When double perovskite Ba2FeWO6 (Fm-3m, cubic) is calculated with DFT-PBEsol, the unit cell volume is 520.0 Å³ and the number of formula units Z is 4.

When Si5C3 (Amm2, orthorhombic) is calculated with DFT-PBEsol, the unit cell volume is 195.3 Å³, the number of formula units Z is 2 and the volume per atom is 12.20 Å³.

When LiBaGaP2 (C2/m) is calculated with PET-OMat-S (machine-learned potential), the unit cell volume (Z = 4) is 451.5 Å³.

We ran MACE-MPA-0 (machine-learned potential) on LiRuF6 (R-3, rhombohedral) and found that its unit cell volume (hexagonal axes, 24 atoms) is 345.5 Å³ and its volume per atom is 14.40 Å³.

When Au2Cu7Sn3 (P3m1) is calculated with SevenNet-0 (machine-learned potential), the unit cell volume (12 atoms) is 198.9 Å³ and the volume per atom is 16.57 Å³.

We ran DFT-r2SCAN on CsTa6Si6N15F (P-6) and found that its unit cell volume (Z = 1) is 375.3 Å³.

When hafnium(IV) selenide (Pca21, orthorhombic) is calculated with DFT-HSE06, the unit cell volume (12 atoms) is 270.9 Å³.

We ran DFT-r2SCAN on CuSi2 (P-3m1, trigonal) and found that its unit cell volume (Z = 4) is 203.9 Å³ and its volume per atom is 16.99 Å³.

When Ni2AuSn (Fm-3m, cubic) is calculated with DFT-PBE, the unit cell volume (16 atoms) is 237.2 Å³.

When Sc2HfVO (P4/mmm, tetragonal) is calculated with DFT-r2SCAN (remark: not the ground state), the unit cell volume (5 atoms) is 84.85 Å³ and the volume per atom is 16.97 Å³.

When Rb2InBiBrCl5 (P1, triclinic) is calculated with DFT-PBEsol, the unit cell volume is 349.1 Å³ and the number of atoms in the cell is 10.

When Mg5ZnS2Te4 (P3m1, trigonal) is calculated with PET-MAD-S 1.6 (machine-learned potential), the unit cell volume (Z = 1) is 346.8 Å³.

When NbVO4 (I41md) is calculated with r2SCAN+U, the unit cell volume is 266.2 Å³ and the number of atoms in the cell is 24.

When MgTiIrIn (F-43m, cubic) is calculated with DFT (LDA), the unit cell volume (Z = 4) is 253.7 Å³.

We ran PET-OMat-S (machine-learned potential) on PtMg2 (Fm-3m) and found that its unit cell volume (12 atoms) is 248.0 Å³.

When Ga2Te (C2/m, monoclinic) is calculated with r2SCAN+rVV10, the unit cell volume is 4207 Å³ and the number of atoms in the cell is 156.

We ran DFT-r2SCAN on rubidium perrhenate (I-42m, tetragonal) and found that its unit cell volume (12 atoms) is 256.4 Å³.

We ran DFT-PBEsol on double perovskite Ba2ZnMoO6 and found that its unit cell volume (Z = 4) is 524.6 Å³.

We ran r2SCAN+rVV10 on cubic sodium tetraselenoantimonate (I-43m, cubic) and found that its unit cell volume (Z = 2) is 409.3 Å³.

When Cu3NiO4 (P-1, triclinic) is calculated with r2SCAN+U, the unit cell volume (24 atoms) is 239.3 Å³.

When Nb2Pb (I4/mmm, tetragonal) is calculated with MS0, the unit cell volume is 117.5 Å³ and the number of atoms in the cell is 6.

We ran DFT-PBEsol on Ti6InSb2 (P-62m, hexagonal) and found that its unit cell volume is 165.9 Å³ and its number of formula units Z is 1.

We ran DFT-r2SCAN on fluorite-type cobalt disilicide and found that its unit cell volume (12 atoms) is 151.6 Å³.

We ran DFT-r2SCAN on Li3Sn4 (Im-3m, cubic) and found that its unit cell volume (Z = 2) is 300.0 Å³.

We ran DFT-PBEsol on MnFe2Ni (P4mm, tetragonal) (remark: doubtful) and found that its unit cell volume is 41.51 Å³ and its number of atoms in the cell is 4.

We ran DFT-PBEsol on SrCaMgTeO6 (Cm, monoclinic) and found that its unit cell volume (20 atoms) is 241.6 Å³.

We ran LAK on molybdenum digermanide (P6222, hexagonal) and found that its unit cell volume is 139.3 Å³ and its number of atoms in the cell is 9.

When Mg2HfAs (Pbcm, orthorhombic) is calculated with r2SCAN+rVV10, the unit cell volume (Z = 20) is 1703 Å³.

When LaNi4Al8 (I4/mmm) is calculated with DFT-r2SCAN, the unit cell volume is 381.4 Å³ and the number of formula units Z is 2.

We ran DFT-PBEsol on Ni2PdSn4 (P1, triclinic) and found that its unit cell volume is 257.8 Å³ and its number of formula units Z is 2.

We ran PET-OMAD-S (machine-learned potential) on Mg2SnSiN4 (Pm, monoclinic) and found that its unit cell volume is 99.20 Å³ and its number of formula units Z is 1.

We ran Stillinger-Weber (force field) on Zn5S2SeTe2 (C222, orthorhombic) and found that its unit cell volume is 958.4 Å³, its number of formula units Z is 4 and its volume per atom is 23.96 Å³.